{"compound": "Fe2Ir", "space_group": "C2/m", "method": "SevenNet-0 (machine-learned potential)", "remark": "doubtful: it relaxed to a cell whose proportions differ from the given one's by over 8%", "unit cell volume [Å³]": 141.9, "number of atoms in the cell": 12, "volume per atom [Å³]": 11.82}
{"compound": "β-MgMoO4", "space_group": "C2/m", "method": "r2SCAN", "unit cell volume (Z = 8) [Å³]": 642.2}
{"compound": "CrTe4W", "space_group": "P-6m2", "method": "r2SCAN+rVV10", "unit cell volume [Å³]": 158.6, "number of formula units Z": 1}
{"compound": "InTi8", "space_group": "I4/mmm", "method": "PBEsol", "unit cell volume [Å³]": 307.3, "number of formula units Z": 2}
{"compound": "V", "space_group": "Fddd", "method": "OFR2", "unit cell volume [Å³]": 106.2, "number of atoms in the cell": 8}
{"compound": "chalcopyrite P2SnZn", "method": "PET-MAD-S 1.6 (machine-learned potential)", "unit cell volume [Å³]": 362.9, "number of formula units Z": 4, "volume per atom [Å³]": 22.68}
{"compound": "NaSrAs", "space_group": "F-43m", "method": "r2SCAN", "unit cell volume (12 atoms) [Å³]": 373.0, "volume per atom [Å³]": 31.08}
{"compound": "AlAsInN", "space_group": "R3m", "method": "PBEsol", "unit cell volume (hexagonal axes, 24 atoms) [Å³]": 441.8, "volume per atom [Å³]": 18.41}
{"compound": "Co3Ir3Nb2", "space_group": "Amm2", "method": "PET-OMat-S (machine-learned potential)", "unit cell volume (16 atoms) [Å³]": 222.0, "volume per atom [Å³]": 13.88}
{"compound": "F3K3NbO3Tl", "space_group": "Aem2", "method": "r2SCAN+rVV10", "unit cell volume (Z = 4) [Å³]": 745.4}
{"compound": "NaO4RbSe", "space_group": "I-4", "method": "r2SCAN", "unit cell volume [Å³]": 303.5, "number of formula units Z": 2}
{"compound": "MoCr7", "space_group": "R-3m", "method": "r2SCAN", "unit cell volume (hexagonal axes, 48 atoms) [Å³]": 640.3, "volume per atom [Å³]": 13.34}
{"compound": "fcc Sr", "method": "PBE", "unit cell volume (4 atoms) [Å³]": 217.7}
{"compound": "Na2S", "space_group": "P63/mmc", "method": "r2SCAN", "unit cell volume (6 atoms) [Å³]": 120.6}
{"compound": "Be16BiCu14Ni4Tl", "space_group": "P4mm", "method": "PBEsol", "unit cell volume [Å³]": 382.7, "number of formula units Z": 1}
{"compound": "Nd2O7Ti2", "space_group": "P21", "method": "LDA", "unit cell volume (44 atoms) [Å³]": 521.8, "volume per atom [Å³]": 11.86}
{"compound": "AlNiSr2", "space_group": "R3m", "method": "r2SCAN", "unit cell volume (hexagonal axes) [Å³]": 390.8, "number of atoms in the cell": 12}
{"compound": "Mn3Nb2V", "space_group": "P4/mmm", "method": "HSE06", "unit cell volume [Å³]": 79.54, "number of formula units Z": 1, "volume per atom [Å³]": 13.26}
{"compound": "Rb2CeBr5", "space_group": "Pnma", "method": "r2SCAN+U", "unit cell volume [Å³]": 1128, "number of atoms in the cell": 32, "volume per atom [Å³]": 35.26}
{"compound": "In2O2Te", "space_group": "I4/mmm", "method": "r2SCAN", "unit cell volume (Z = 2) [Å³]": 176.6}
{"compound": "AuGaPo4Zn2", "space_group": "I-4", "method": "r2SCAN+rVV10", "unit cell volume (Z = 2) [Å³]": 511.8}
{"compound": "Ge2PtSr2Zn", "space_group": "P-6m2", "method": "PBEsol", "unit cell volume [Å³]": 142.9, "number of atoms in the cell": 6}
{"compound": "NbBS", "space_group": "R-3m", "method": "r2SCAN+D3(BJ)-ATM", "unit cell volume (hexagonal axes) [Å³]": 253.9, "number of formula units Z": 6}
{"compound": "AlNbO4", "space_group": "Pbcn", "method": "SevenNet-0 (machine-learned potential)", "unit cell volume [Å³]": 249.3, "number of atoms in the cell": 24}
{"compound": "AlB2-type B2Cr", "method": "AM05", "remark": "doubtful", "unit cell volume (Z = 1) [Å³]": 21.88}
{"compound": "MgPtAl", "space_group": "P-62m", "method": "r2SCAN", "unit cell volume [Å³]": 150.8, "number of formula units Z": 3}
{"compound": "CoIrTa", "space_group": "P63/mmc", "method": "MACE-MPA-0 (machine-learned potential)", "unit cell volume [Å³]": 84.21, "number of formula units Z": 2}
{"compound": "Ca2GaSi3", "space_group": "Imm2", "method": "r2SCAN", "unit cell volume (12 atoms) [Å³]": 247.9, "volume per atom [Å³]": 20.66}
{"compound": "CuInLa4O8", "space_group": "C2/m", "method": "SevenNet-0 (machine-learned potential)", "unit cell volume (28 atoms) [Å³]": 428.3}
{"compound": "GeHfN4Si", "space_group": "Cm", "method": "PBEsol", "unit cell volume (Z = 4) [Å³]": 298.5}
{"compound": "O6Pb2RuTi", "space_group": "P4/mmm", "method": "r2SCAN", "remark": "doubtful", "unit cell volume [Å³]": 122.8, "number of atoms in the cell": 10}
{"compound": "double perovskite Ba2CdO6W", "method": "r2SCAN", "unit cell volume (40 atoms) [Å³]": 588.8}